r²SCAN predicts that Sr8YNi intermetallic in R-3m has a unit cell volume (hexagonal axes, 60 atoms) of 2926 Å³. PBEsol gives tetragonal MoB a unit cell volume (16 atoms) of 162.8 Å³. HSEsol gives rock-salt SrSe in Fm-3m a unit cell volume of 238.8 Å³ and a number of formula units Z of 4. PET-OMat-S+D3(BJ) (machine-learned potential) gives Cs3La3Si2I4 in Cc a unit cell volume (48 atoms) of 2072 Å³. r²SCAN predicts that Na2TlPTe4 in I-42m has a unit cell volume of 557.3 Å³, a number of formula units Z of 2 and a volume per atom of 34.83 Å³. HSE06 gives SrYAlGa3 in R3m a unit cell volume (hexagonal axes) of 381.7 Å³, a number of formula units Z of 3 and a volume per atom of 21.21 Å³. PET-OMat-S (machine-learned potential) gives MgCo3Ni3Sn6 in Cmm2 a unit cell volume of 428.0 Å³ and a number of formula units Z of 2. PET-OMat-S (machine-learned potential) predicts that Nb8CN7 in P-3m1 has a unit cell volume of 175.4 Å³ and a number of atoms in the cell of 16. r²SCAN+U predicts that VMoO5 in P4/n has a unit cell volume of 187.9 Å³ and a number of formula units Z of 2. HSE06 gives LaCuO in P4/nmm a unit cell volume of 121.8 Å³ and a number of formula units Z of 2. HSE06+D3(BJ) predicts that C24H20ClNO2Te2 in P-1 has a unit cell volume of 1112 Å³ and a number of formula units Z of 2. BLYP gives Fe2PtPd in Cmmm a unit cell volume of 117.7 Å³ and a number of formula units Z of 2. r²SCAN gives KSrNbMoO6 in Fddd a unit cell volume (160 atoms) of 2030 Å³. r²SCAN+rVV10 gives BaCaNi intermetallic in C2/m a unit cell volume (Z = 4) of 415.6 Å³. MACE-MPA-0+D3(BJ) (machine-learned potential) gives the lead zirconium titanium oxide Pb2ZrTiO6 in I4mm a unit cell volume (20 atoms) of 274.6 Å³. PET-OMat-S (machine-learned potential) gives Nb4V2C3N3 in C2/m a unit cell volume (24 atoms) of 253.6 Å³.